Computed values

| formula | space group | theory | result |
|---|---|---|---|
| Ta₂NbTi₂C₅ | R3m | DFT (PBEsol) | unit cell volume (hexagonal axes, Z = 3) 317.2 Å³ |
| Ga₂In₂AsSb₃ | P4̄m2 | HSE06 hybrid DFT | unit cell volume 242.5 Å³; number of atoms in the cell 8 |